DFT results

ZrMnAs (Pnma)
functional: r²SCAN+rVV10
magnetic moment: 0.00 μB per formula unit

TlPbO(NO2) (C2/m)
functional: DFT (PBEsol)
magnetic moment: 0.00 μB per formula unit

Mn3NiN (P-4m2)
functional: optB86b-vdW
magnetic moment: 0.00 μB per formula unit

RuBeSi (Fdd2)
functional: DFT (r2SCAN)
magnetic moment: 0.00 μB per formula unit

Hf3BOTe (Pmma)
functional: DFT (r2SCAN)
magnetic moment: 0.00 μB per formula unit

Ba6Ge14Si9TeO54 (P3)
functional: DFT (r2SCAN)
magnetic moment: 0.00 μB per formula unit

TiCo2In (Fm-3m)
functional: MS2
remark: other calculations of this phase find no net moment
magnetic moment: 1.03 μB per formula unit

Ca3MgB16O28 (Pm)
functional: DFT (r2SCAN)
magnetic moment: 0.00 μB per formula unit

ZrCoPdIn (F-43m)
functional: DFT (r2SCAN)
magnetic moment: 0.00 μB per formula unit

PuZn2P2 (P-3m1)
functional: DFT (r2SCAN)
magnetic moment: 5.97 μB per formula unit

Mn7Ni (Im-3m)
functional: DFT-LDA
remark: another spin order may be lower
magnetic moment: 1.68 μB per formula unit

ZnMnSn (P4/nmm)
functional: hybrid DFT (HSE06)
remark: not the ground state
magnetic moment: 3.93 μB per formula unit

KFeCl3 (Pnma)
functional: DFT (PBE)
magnetic moment: 0.00 μB per formula unit

HfNb2C2 (Immm)
functional: DFT (r2SCAN)
magnetic moment: 0.00 μB per formula unit

SrSiO2(OH)2 (Fdd2)
functional: DFT (r2SCAN)
magnetic moment: 0.00 μB per formula unit

Eu2SnSeTe2 (Imm2)
functional: DFT (PBEsol)
remark: another spin order may be lower
magnetic moment: 14.00 μB per formula unit

Ta3NbSe2 (P4mm)
functional: r²SCAN+rVV10
magnetic moment: 0.00 μB per formula unit

AgMgCl3 (R-3)
functional: vdW-DF3-opt2
magnetic moment: 0.00 μB per formula unit

Ni3Sn-type Mn3Sn
functional: SCAN
remark: other calculations of this phase find no net moment
magnetic moment: 11.29 μB per formula unit

CsRbCuAs (Pmn21)
functional: DFT (r2SCAN)
magnetic moment: 0.00 μB per formula unit

AsP (R3m)
functional: r²SCAN+rVV10
magnetic moment: 0.00 μB per formula unit

TiNbCo4Al2 (R-3m)
functional: DFT (PBEsol)
magnetic moment: 3.04 μB per formula unit

NaMnO4 (I41/a)
functional: DFT (r2SCAN)
magnetic moment: 0.00 μB per formula unit

Ba3Ni6V2O8(AsO4)4 (P1)
functional: r²SCAN+U
magnetic moment: 0.00 μB per formula unit

Nb8Rh23Pt (P4/mmm)
functional: DFT (r2SCAN)
magnetic moment: 0.00 μB per formula unit

Ca2Se (R-3m)
functional: DFT (PBE)
magnetic moment: 0.00 μB per formula unit

CrAg5 (Cmmm)
functional: hybrid DFT (HSE06)
magnetic moment: 0.00 μB per formula unit

Zr2C (P-3m1)
functional: DFT (PBEsol)
magnetic moment: 0.00 μB per formula unit

NH4Cu2Mg2Br7 (Pc)
functional: DFT (r2SCAN)
magnetic moment: 0.00 μB per formula unit

CoNi4Ag3 (Cmmm)
functional: hybrid DFT (HSE06)
remark: another spin order may be lower
magnetic moment: 5.93 μB per formula unit

Ag2SnCl6 (Pnnm)
functional: hybrid DFT (HSE06)
magnetic moment: 0.00 μB per formula unit

WOCl3 (P-421m)
functional: DFT (r2SCAN)
magnetic moment: 0.00 μB per formula unit